KLiBe2Cl6 (space group No. 148) | r²SCAN | r2SCAN E_g w/o SOC: 6.56 eV